Calculated properties

Hf2Al (space group I4/mcm)
functional: PBEsol+SOC
ħω_p,a: 3.0 eV
ħω_p,c: 4.4 eV

Co2NbSi2 (space group I4/mmm)
functional: PBEsol
min. optical phonon freq. at Γ (imag. as negative): 151.5 cm⁻¹

NaNpSn2Cl8 (space group P-1)
functional: r2SCAN+U
cell volume per atom: 30.3 Å³ per atom

YSc5N6 (space group C2/m)
functional: AFQMC on cohesion (against r2SCAN)
AFQMC correction to the cohesive energy: -0.01 eV per atom

Fe(SO4)2 (space group R3)
functional: r2SCAN+U
ΔE_hull: 104 meV/atom
ρ_calc: 2.76 g/cm^3

SrCa2Zn2Ga2 (space group R-3m)
functional: r2SCAN
bulk modulus K: 34 GPa

hexagonal Gd2O2S (space group P-3m1)
functional: r2SCAN
vib. free energy (50 K): 48 meV/atom
vib. free energy (100 K): 46 meV/atom
vib. free energy (200 K): 34 meV/atom
vib. free energy (298 K): 12 meV/atom
vib. free energy (600 K): -94 meV/atom
vib. free energy (1000 K): -292 meV/atom

InRh4S8 (space group F-43m)
functional: r2SCAN
mean net atomic charge of In from Bader analysis: 1.29 e
mean net atomic charge of Rh from Bader analysis: 0.63 e
mean net atomic charge of S from Bader analysis: -0.48 e

CaCr2Se4 (space group P2/m), at 300 K
functional: r2SCAN
lattice thermal conductivity (κ_l) along [100]: 7.2 W/(m K)
lattice thermal conductivity along the b axis: 9.3 W/(m K)
LTC along the c-axis: 4.3 W/(m K)

YPtIn (001) surface (space group Pnma)
functional: r2SCAN
E_vac − E_F: 3.44 eV

PbAt2 (space group R-3m), two-dimensional (2D) nanosheet, 3L
functional: r2SCAN+rVV10
energy of cleavage: 0.22 J/m^2

Ba3V4S13 (space group C2/c)
functional: r2SCAN+rVV10 shifted to the HSE06 gap
long-wavelength limit of the optical refractive index n_∞: 2.64
high-frequency dielectric constant: 6.94
index of refraction at 589 nm: 3.25
Δn(λ → ∞): 0.041
optical anisotropy Δn (589 nm): 0.286
energy at which direct absorption first reaches 1 per micrometre: 2.01 eV

calcium titanate-type MgAl2O4
functional: r2SCAN with HSE06 band edges
p-type pinning level above the valence band edge: 0.98 eV
n-type doping limit (E_CBM − E_F): 2.22 eV

CeFe2GeC (space group Cmcm)
functional: r2SCAN
cell volume per atom: 14.9 Å³ per atom

HfZr5C6 (space group C2/m)
functional: r2SCAN
44 component of the elastic stiffness tensor in Voigt notation: 180 GPa
55 component of the elastic stiffness tensor in Voigt notation: 179 GPa
66 component of the elastic stiffness tensor in Voigt notation: 173 GPa
15 component of the elastic stiffness tensor in Voigt notation: -7.6 GPa
25 component of the elastic stiffness tensor in Voigt notation: 7.9 GPa
35 component of the elastic stiffness tensor in Voigt notation: 0.9 GPa

In(SeO3)Cl (space group Pbca)
functional: r2SCAN+SOC
magnitude of the valence-band spin splitting: 0.00 meV
k-linear spin-splitting coefficient of the valence band: 0.00 eV Å
spin splitting of the conduction band: 0.00 meV
k-linear conduction-band spin-splitting coefficient: 0.00 eV Å

LiPaAsN (space group P4/nmm)
functional: r2SCAN
electron band mass: 0.95 m_e

CuIn4Sb4S (space group R3m), fixed CdIn4Sb4S cell
functional: HSE06
D(E) averaged from about 0.2 eV below to about 0.2 eV above E_F: 0.450 states/eV per atom

Zr3VRu4 (space group P4/mmm)
functional: r2SCAN
cell volume per atom: 16.4 Å³ per atom

K2WO2F4 (space group C2/m)
functional: r2SCAN
heat of formation: -2.75 eV per atom

ordered Ba0.5Sr0.5AlGe (space group P-3m1)
functional: r2SCAN
per-atom electron population of the occupied Ba(5p) states: 6.0
barium 5p band centre (filled states only, Fermi level at zero): -13.90 eV
per-atom electron population of the occupied Al(3p) states: 2.5
aluminum 3p band centre (filled states only, Fermi level at zero): -3.21 eV
per-atom electron population of the occupied Ge(4s) states: 1.3
germanium 4s band centre (filled states only, Fermi level at zero): -9.27 eV

NaFeZr2F11 (space group C2/m)
functional: r2SCAN+U and HSE06
remark: has imaginary modes
high-frequency dielectric constant: 2.14
refractive index n: 1.46
birefringence magnitude: 0.017
normal-incidence reflectivity from ε_∞: 0.035
electronic polarizability α_e: 14.3 Å³ per formula unit
maximum polar LO phonon wavenumber: 677 cm⁻¹

orthorhombic SnS(100)/cubic Ca3BiN(110) junction
functional: r2SCAN+rVV10
work of separation per unit area: 0.90 J/m^2
closest atomic contact across the interface: 2.09 Å
interface dipole potential step ΔV: 1.84 eV

HfTh2O3I6 (space group Cm)
functional: LDA
m_h* (harmonic average over directions): 0.406 m_e
mixing enthalpy with respect to R3m ThOI2 and R3m HfOI2: 16.86 meV/atom